LuNaO$_8$Pd$_6$ (Pm$\bar{3}$), Co at infinite dilution | r²SCAN (remark: it replaces Lu) | solution energy at the solubility limit: 1.04 eV | volume change: -6.6 Å³ per solute atom | solute magnetic moment: 2.6 μ_B
In$_{16}$O$_{55}$SeSn$_{16}$ (P$\bar{4}$3m) | r²SCAN | atomic volume: 12 A^3/atom
Mg$_2$RuSc$_3$ (P4/mmm) | r²SCAN | zz component of the Mg electric-field-gradient tensor in its principal axis system: -0.30 ×10²¹ V/m² | EFG asymmetry parameter η at the Mg site: 0.00 | Mg NQCC (absolute value): 1.44 MHz | max. NQR freq. (Mg): 0.432 MHz | zz component of the Ru electric-field-gradient tensor in its principal axis system: 4.37 ×10²¹ V/m² | EFG asymmetry parameter η at the Ru site: 0.00
amorphous Hf42Ti31Al15Zr12 oxide | r²SCAN+rVV10 (remark: a learned potential made the glass) | k$_{min}$(300 K) in the Cahill-Pohl model: 1.0 W/(m K) | high-temperature amorphous limit of thermal conductivity (Cahill–Pohl): 1.2 W/(m K) | v$_L$: 5.34 km s⁻¹ | S-wave velocity: 2.84 km s⁻¹
BiIrS (Pca21) | HSE06 | calculated band gap: 1.3 eV
KO$_8$S$_2$Sc (P$\bar{3}$m1) | r²SCAN | m$_h$ (∥ ab): 4.2 mₑ | hole effective mass along the c axis: 4.6 mₑ
As$_4$Ga$_4$InP (R3m), -0.75% biaxial strain in the (0001) plane | r²SCAN+D4 | ΔE vs. the undeformed cell: 1.340 meV atom⁻¹ | half-trace of the in-plane stress tensor (compression negative): -1.260 GPa
O$_2$Si (I$\bar{4}$2d) | r²SCAN | low-frequency dielectric constant: 4; vs experiment: O2Si (amorphous): static permittivity = 3.9 (298 K)
Ge5Si2C (Pm), neutral C vacancy, 32-atom cell | LDA | electronic DOS in a window of about ±0.4 eV centered on the Fermi energy: 0.193 states/eV per atom
Ni$_3$Sb (Pm$\bar{3}$m) | PBEsol | electronic DOS in a window of about ±0.2 eV centered on the Fermi energy: 0.885 states/eV per atom | mean carrier speed at the Fermi energy: 2.762 10⁵ m/s
P$_2$Se$_6$Zr (R3), at 600 K | r²SCAN+rVV10 | median v$_g$ of heat-carrying phonons along the direction of lowest κ: 1.3 km s⁻¹ | median heat-carrier lifetime in the least thermally conductive direction: 15 ps
antiperovskite Fe$_3$NPd | r²SCAN | magnetic moment per atom: 1.8 μB/atom
monoclinic Cu$_2$GeS$_3$ (Cc) | PBEsol | atomic volume: 18 A^3/atom
AgTaF6 (P-31c), holes | r²SCAN+SOC (remark: The holes are so heavy that they may hop rather than move in bands, which the calculation assumes) | thermopower at 600 K for a doping level of 1e+18 cm⁻³: 855 μV K⁻¹ | thermopower at 600 K for a doping level of 1e+19 cm⁻³: 656 μV K⁻¹ | thermopower at 600 K for a doping level of 1e+20 cm⁻³: 458 μV K⁻¹ | thermopower at 600 K for a doping level of 1e+21 cm⁻³: 258 μV K⁻¹
amorphous Ge29S64Te7 | r²SCAN+rVV10 (remark: a learned potential made the glass; this method failed its lab check; its conductivities tend to be low) | harmonic (Allen-Feldman) thermal conductivity at 100 K: 0.151 W/(m K) | harmonic (Allen-Feldman) thermal conductivity at 150 K: 0.170 W/(m K) | harmonic (Allen-Feldman) thermal conductivity at 200 K: 0.180 W/(m K) | harmonic (Allen-Feldman) thermal conductivity at 250 K: 0.186 W/(m K) | harmonic (Allen-Feldman) thermal conductivity at 400 K: 0.194 W/(m K) | harmonic (Allen-Feldman) thermal conductivity at 500 K: 0.196 W/(m K)
zincite (OZn) | BLYP (remark: the highest of several in any direction) | LO phonon frequency at Γ: 509 cm^-1; vs experiment: zone-centre LO phonon = 72 meV (wurtzite)